Calculated properties

Q: What does r²SCAN+U give for Li₄GaCr₃O₈ [P2/m, no. 10]?
A: The unit cell volume (16 atoms) is 140.2 Å³.